BaHg₂ZnS₄ (barium mercury zinc sulfide) (space group I222), (010) surface; band alignment in G0W0 (on r²SCAN's bands); surface G0W0 ionization potential 7.49 eV; surface one-shot GW electron affinity at the most stable facet 5.14 eV